Computed values

r²SCAN predicts that tetragonal GeF<sub>3</sub> (P4<sub>2</sub>/mcm, no. 132) has a Ge 4s PDOS per atom integrated over occupied states of 1.2, a barycentre of the filled part of the Ge 4s band referenced to the valence band edge E<sub>v</sub> of -4.86 eV, a Ge 4p PDOS per atom integrated over occupied states of 0.7, a barycentre of the filled part of the Ge 4p band referenced to the valence band edge E<sub>v</sub> of -4.85 eV, a F 2p PDOS per atom integrated over occupied states of 5.6 and a barycentre of the filled part of the F 2p band referenced to the valence band edge E<sub>v</sub> of -3.17 eV.
r2SCAN+rVV10 gives Cu2ZnSiTe4 (Pmn21) a calculated density of 5.80 g/cm^3 and an energy of cohesion of 3.30 eV atom⁻¹. Experiment gives Cu2ZnSiTe4 (stannite, I-42m) a density of 5.77 g/cm³ (300 K, X-ray).
r2SCAN+rVV10 predicts that Ba2SrTe3 (P-3m1) has an elastic tensor component C<sub>11</sub> of 58.4 GPa, an elastic tensor component C<sub>12</sub> of 17.4 GPa, an elastic tensor component C<sub>13</sub> of 25.1 GPa, an elastic tensor component C<sub>33</sub> of 51.6 GPa, an elastic tensor component C<sub>44</sub> of 28.6 GPa and an elastic tensor component C<sub>14</sub> of 10.9 GPa.
r2SCAN + spin-orbit coupling gives holes in Ga3AlP4 (I-42m) a max. power factor/τ (T = 300 K) of 17 ×10¹⁰ W/(m K² s), a max. power factor/τ (T = 600 K) of 46 ×10¹⁰ W/(m K² s) and a max. power factor/τ (T = 900 K) of 82 ×10¹⁰ W/(m K² s).
r2SCAN+rVV10 predicts that rhombohedral ordered AlP<sub>0.5</sub>Sb<sub>0.5</sub> (R3m, no. 160) (biaxially strained by -1.5% in the (10-10) plane) has a V/N of 24.1 A^3/atom.
r2SCAN+rVV10 with HSE06 band edges predicts that F-43m AlP(110) on Fdd2 Sr3P4(010) has a valence band offset (film relative to the substrate) of -0.996 eV and a conduction band offset (film relative to the substrate) of -0.231 eV.
r2SCAN+D3(BJ)-ATM gives monoclinic MgCd<sub>2</sub>Zn<sub>3</sub>Se<sub>6</sub> (Cm, no. 8) an electron effective mass m* of 0.13 m_e.
r2SCAN+rVV10 gives K3YNp2S6 (C2/m) an E<sub>hull</sub> of 0.0 meV per atom, an energy of cohesion of 4.98 eV atom⁻¹, a calculated density of 4.55 g/cm^3 and a spin-orbit-corrected formation energy per atom of -1.969 eV atom⁻¹.
r2SCAN+rVV10 with HSE06 band edges gives a S antisite on the Ge site (S<sub>Ge</sub>) in tetragonal GeS<sub>2</sub> (P4<sub>2</sub>/nmc, no. 137) (in the growth limit that most favours this defect) a formation energy E<sub>f</sub> of the defect with charge +2 for a Fermi level at the top of the valence band of 1.67 eV, a formation energy E<sub>f</sub> of the defect with charge +1 for a Fermi level at the top of the valence band of 1.71 eV, a formation energy E<sub>f</sub> of the defect with charge 0 for a Fermi level at the top of the valence band of 2.44 eV, a formation energy E<sub>f</sub> of the defect with charge -1 for a Fermi level at the top of the valence band of 3.74 eV and a formation energy E<sub>f</sub> of the defect with charge -2 for a Fermi level at the top of the valence band of 5.40 eV.
HSE06 + spin-orbit coupling gives cubic ordered In<sub>0.75</sub>Al<sub>0.25</sub>As (P-43m, no. 215) a thermoelectric power of the undoped crystal at 600 K of -588 uV/K and a thermoelectric power of the undoped crystal at 900 K of -374 uV/K.
r²SCAN predicts that orthorhombic CuAlHfS<sub>4</sub> (Imma, no. 74) (for T = 300 K) has an ω at 50% κ<sub>ph</sub> accumulation of 38 cm^-1 and an ω at 90% κ<sub>ph</sub> accumulation of 122 cm^-1.
r²SCAN gives FeSi (Pm-3m) a formation energy of -0.27 eV atom⁻¹. As measured, FeSi (P213) has a formation enthalpy of -19.2 kcal/mol (298 K, listed as formation energy).
r2SCAN+rVV10 predicts that monoclinic Sn<sub>2</sub>OF<sub>2</sub> (P2<sub>1</sub>/m, no. 11) has an E<sub>hull</sub> of 65 meV per atom, an energy of cohesion of 4.30 eV atom⁻¹, a calculated density of 5.54 g/cm^3 and a spin-orbit-corrected formation energy per atom of -1.977 eV atom⁻¹. In the lab, Sn2OF2 (C2/m) shows a density of 5.11 g/cm³ (single crystal, measured density).
r²SCAN predicts that tetragonal CeNi<sub>2</sub>Sb<sub>2</sub> (P4/nmm, no. 129) has a magnetic moment per atom of 0.00 μB/atom.
GGA-PBEsol gives CaPb2SnTe3S (Pm) an electron effective mass m* of 0.17 m_e.
r2SCAN + spin-orbit coupling gives p-type transport in perovskite HoScO<sub>3</sub> a max. power factor/τ (T = 300 K) of 8.2 ×10¹⁰ W/(m K² s), a max. power factor/τ (T = 600 K) of 22 ×10¹⁰ W/(m K² s) and a max. power factor/τ (T = 900 K) of 28 ×10¹⁰ W/(m K² s).
r2SCAN+rVV10 predicts that monoclinic CaGa<sub>2</sub>I<sub>8</sub> (C2/m, no. 12) has a V/N of 43.1 A^3/atom.
r²SCAN predicts that tetragonal Hf<sub>2</sub>TiNbN (P4/mmm, no. 123) has an unscreened plasma energy of the conduction electrons of 4.35 eV, a lowest principal unscreened plasma frequency of 4.30 eV, an energy of the lowest-lying plasmon of 12.75 eV, a solar energy absorption of an opaque layer of 42 %, a visible light transmittance of a 10 nm film of 24 % and an energy width ΔE of the hyperbolic window of 0.00 eV.
r²SCAN predicts that tetragonal Sr<sub>2</sub>Nb<sub>2</sub>O<sub>5</sub> (P4/mmm, no. 123) has a formation energy of -2.75 eV atom⁻¹.
r²SCAN predicts that tetragonal Y<sub>5</sub>Pt<sub>2</sub>As (I4/mcm, no. 140) has a σ<sub>abs</sub>/V for a small spherical nanoparticle in water at λ = 400–700 nm of 21 μm²/μm³ and a σ<sub>abs</sub>/V for a small spherical nanoparticle in water at λ = 700–1350 nm of 5.9 μm²/μm³.
r2SCAN+D3(BJ) predicts that triclinic C<sub>10</sub>H<sub>8</sub>BF<sub>2</sub>N<sub>2</sub> (P-1, no. 2) has a formation energy of -0.42 eV atom⁻¹.
r2SCAN+rVV10 predicts that tetragonal BaPtAgSb<sub>2</sub> (P4/nmm, no. 129) has an average Bader volume per Ba atom of 26.1 Å3, an average Bader volume per Pt atom of 25.4 Å3, an average Bader volume per Ag atom of 22.4 Å3 and an average Bader volume per Sb atom of 26.1 Å3.
GGA-PBEsol gives orthorhombic ZnSiP<sub>2</sub> (Fdd2, no. 43) a reciprocal of the direction-averaged inverse hole effective mass of 0.269 m_e. In the lab, ZnSiP2 (I-42d) shows a hole mass of 0.4 m_e.
r²SCAN gives cubic SrNi<sub>3</sub>P<sub>3</sub> (Pm-3n, no. 223) a mean atoms-in-molecules (AIM) charge on Sr of 1.50 e, a mean atoms-in-molecules (AIM) charge on Ni of 0.00 e and a mean atoms-in-molecules (AIM) charge on P of -0.50 e.